Within r²SCAN+U, AgCuIrO4 (Imma) is found to have an energy above the hull (EAH) of 48 meV atom⁻¹, a density of states at the Fermi level of 0.34 per eV per atom, a γ_band of 5.67 mJ/(mol K²), a theoretical density of 8.24 g/cm3 and a ΔHf (incl. SOC) of -0.718 eV per atom.